Within vdW-DF-cx, InBiCl6 in R-3 is found to have a lowest optical phonon frequency at Γ (imaginary shown as negative) of 53.15 1/cm. CuSiAsS in R3m was studied in DFT-PBEsol, where its lowest optical phonon frequency at Γ (imaginary shown as negative) equals 70.96 1/cm and its basal-plane (⊥ c) lattice thermal conductivity at T = 300 K equals 19.21 W/m-K. Within rVV10, tetradymite (Bi2Te2S) in R-3m is found to have a lowest optical phonon frequency at Γ (imaginary shown as negative) of 35.50 1/cm. Within PET-OMAD-S (machine-learned potential), Ge2Se3S in Fmm2 is found to have a lowest optical phonon frequency at Γ (imaginary shown as negative) of -104.6 1/cm. In3AgP2Te2 in P-4m2 was studied in DFT (LDA), where its lowest optical phonon frequency at Γ (imaginary shown as negative) equals 27.88 1/cm. Within DFT-r2SCAN, SnCdPb2Se4 in R3m is found to have a lowest optical phonon frequency at Γ (imaginary shown as negative) of 34.75 1/cm. Within r²SCAN+D4, PoAlGaTe4 in I-4 is found to have a lowest optical phonon frequency at Γ (imaginary shown as negative) of 65.92 1/cm, a mean clamped-ion dielectric constant of 11.01 and a long-wavelength refractive index n∞ averaged over polarisation directions of 3.317. arsenic selenide (As2Se3) in P-3m1 (+1.6% biaxial strain in the (0001) plane) was studied in rVV10, where its lowest optical phonon frequency at Γ (imaginary shown as negative) equals -33.58 1/cm. Within MACE-MPA-0 (machine-learned potential), Ir2In2B in Immm (at 1.5 GPa) is found to have a lowest optical phonon frequency at Γ (imaginary shown as negative) of 80.50 1/cm. Within DFT-r2SCAN, Pd2Pt in Cmcm (on the lattice of PtNi2) is found to have a lowest optical phonon frequency at Γ (imaginary shown as negative) of 161.6 1/cm. Within PET-MAD-S 1.6 (machine-learned potential), WAlYS6 in P312 is found to have a lowest optical phonon frequency at Γ (imaginary shown as negative) of -62.32 1/cm. Tl2SCl6 in Fm-3m (on the lattice of Cs2SCl6) was studied in DFT-PBEsol, where its lowest optical phonon frequency at Γ (imaginary shown as negative) equals -31.76 1/cm, its mean clamped-ion dielectric constant equals 4.150, its long-wavelength refractive index n∞ averaged over polarisation directions equals 2.037 and its extraordinary minus ordinary refractive index equals 0.000. Within DFT-PBEsol, Li3LaAs2 in P-3m1 is found to have a lowest optical phonon frequency at Γ (imaginary shown as negative) of 111.0 1/cm. Within DFT-PBEsol, VLiTe2 in P6_3/mmc (on the lattice of LiNbTe2) is found to have a lowest optical phonon frequency at Γ (imaginary shown as negative) of 32.54 1/cm. CuAu-ordered copper indium sulfide (+3% biaxial strain in the (110) plane) was studied in DFT (LDA), where its lowest optical phonon frequency at Γ (imaginary shown as negative) equals 68.02 1/cm. Within HSEsol, Ni2HfSi2 in I4/mmm (at 15 GPa) is found to have a lowest optical phonon frequency at Γ (imaginary shown as negative) of 169.0 1/cm.